Within r2SCAN meta-GGA, S2 Se2 Te1 Zn5 in Imm2, No. 44 is found to have a volume of the conventional unit cell of 450.0 Å³ and a number of atoms in the cell of 20.
Within r2SCAN meta-GGA, Ga1 Si1 Te1 in R-3m, No. 166 is found to have a volume of the conventional unit cell (hexagonal axes) of 495.9 Å³ and a number of atoms in the cell of 18.
Within r2SCAN meta-GGA, C4 Mn2 Mo1 Si1 in P3m1, No. 156 is found to have a volume of the conventional unit cell (Z = 1) of 91.30 Å³.
Within r2SCAN meta-GGA, Ir4Ni4Pd in I4/mmm is found to have a volume of the conventional unit cell of 231.6 Å³ and a number of atoms in the cell of 18.
Within r2SCAN meta-GGA, Rh5 W4 Zn1 in P4/mmm, No. 123 is found to have a volume of the conventional unit cell (10 atoms) of 143.7 Å³ and a volume per atom of 14.37 Å³.
Cr3Ge in Pm-3m was studied in GGA-PBEsol, where its volume of the conventional unit cell equals 47.30 Å³ and its number of atoms in the cell equals 4.
Within GGA-PBEsol, Ba2 F1 Ni1 O3 in P4/nmm, No. 129 is found to have a volume of the conventional unit cell of 207.8 Å³ and a number of atoms in the cell of 14.
Ba2 O6 Ti1 Zr1 in P4/mmm, No. 123 was studied in SevenNet-l3i5 (machine-learned potential), where its volume of the conventional unit cell equals 142.5 Å³ and its number of atoms in the cell equals 10.
Within r2SCAN meta-GGA, Ge1 Si2 Sn1 in Ama2, No. 40 is found to have a volume of the conventional unit cell of 386.7 Å³, a number of formula units Z of 4 and a volume per atom of 24.17 Å³.
Within rVV10, alpha-tin monoxide is found to have a volume of the conventional unit cell of 74.86 Å³ and a number of atoms in the cell of 4.
Within PET-MAD-S 1.6 (machine-learned potential), Al3 In4 P4 Sb3 in R3m, No. 160 is found to have a volume of the conventional unit cell (hexagonal axes, Z = 3) of 1138 Å³.
Within r2SCAN meta-GGA, Ni1 Sn1 Te4 Tl2 in I-42m, No. 121 (remark: doubtful: it relaxed to a cell whose proportions differ from the given one's by over 8%) is found to have a volume of the conventional unit cell (Z = 2) of 519.8 Å³.